With r2SCAN+rVV10, we obtain for monoclinic C9H6CoN6O2 (space group C2/m) an overall nucleus-to-nucleus thickness of the 2D sheet of 6.25 Å, a bulk interlayer spacing of 6.32 Å and a minimum interatomic separation between neighbouring layers of 2.18 Å.